{"compound": "Cs4Ag2PAs", "space_group": "Amm2", "system": "+0.8% biaxial strain in the (100) plane", "method": "HSE06", "mean atomic volume [Å3/atom]": 37.0}
{"compound": "Ca₂MgCu₂", "space_group": "No. 15", "method": "r2SCAN", "mean atomic volume [Å3/atom]": 23.1}
{"compound": "Fe₂AsTe₃", "space_group": "No. 6", "method": "r2SCAN", "mean atomic volume [Å3/atom]": 20.3}
{"compound": "LaCu₉Sn₄", "space_group": "No. 140", "method": "r2SCAN", "mean atomic volume [Å3/atom]": 16.3}
{"compound": "carbon disulfide", "space_group": "No. 64", "system": "at 1.5 GPa", "method": "rev-vdW-DF2", "mean atomic volume [Å3/atom]": 21.8}
{"compound": "Ni₃Sn₅Sb", "space_group": "No. 10", "method": "r2SCAN", "mean atomic volume [Å3/atom]": 20.8}
{"compound": "V5S3Se", "space_group": "I4/m", "system": "random alloy", "method": "r2SCAN", "mean atomic volume [Å3/atom]": 16.3}
{"compound": "Cs₆Lu₈O₁₂(O₂)₃", "space_group": "No. 2", "method": "r2SCAN0", "mean atomic volume [Å3/atom]": 18.1}